Simulation summary

Task: estimate the r2SCAN meta-GGA result for NiBi3 (Pnma).
Answer: net magnetic moment 0.00 μB/formula unit

Q: What does r2SCAN+U give for BaNi2Cl6 (P2_1/c)?
A: The net magnetic moment is 0.00 μB/formula unit.

Q: What does r2SCAN+rVV10 give for SrY2Te4 (P2/m)?
A: The net magnetic moment is 0.00 μB/formula unit.

Q: What does r2SCAN+U give for KCa8Cu7F32 (Cmmm) (remark: the magnetic order is undecided)?
A: The net magnetic moment is 2.00 μB/formula unit.

Task: estimate the r2SCAN meta-GGA result for La2BeSiO6 (Fm-3m).
Answer: net magnetic moment 0.00 μB/formula unit

Q: What does HSE06 hybrid DFT give for K3PtH6 (P-3m1)?
A: The net magnetic moment is 0.00 μB/formula unit.

Q: What does HSE06 hybrid DFT give for AgMg2InSe4 (Cm)?
A: The net magnetic moment is 0.00 μB/formula unit.

Q: What does r2SCAN meta-GGA give for CoRu3Si4 (Im-3m)?
A: The net magnetic moment is 0.99 μB/formula unit.